Computed values

TaMoIrPt in Pmmm, orthorhombic | r²SCAN | field gradient Vzz (Ta): -4.13 ×10²¹ V/m² | quadrupole coupling size (Ta): 317 MHz | highest NQR line (Ta): 62.0 MHz
Pd$_{3}$Ge in I4/mcm, tetragonal | r²SCAN | field gradient Vzz (Ge): -5.86 ×10²¹ V/m² | field gradient's asymmetry (Ge): 0.00 | quadrupole coupling size (Ge): 27.8 MHz | highest NQR line (Ge): 4.63 MHz
SrLa$_{2}$Ga$_{2}$ in P4/mbm, tetragonal | r²SCAN | field gradient Vzz (La): 15.1 ×10²¹ V/m² | field gradient's asymmetry (La): 0.06 | quadrupole coupling size (La): 75.2 MHz | highest NQR line (La): 16.1 MHz
Sc4Pt2In in P63/mmc | r²SCAN | field gradient Vzz (In): 20.1 ×10²¹ V/m² | field gradient's asymmetry (In): 0.00 | quadrupole coupling size (In): 374 MHz | highest NQR line (In): 62.4 MHz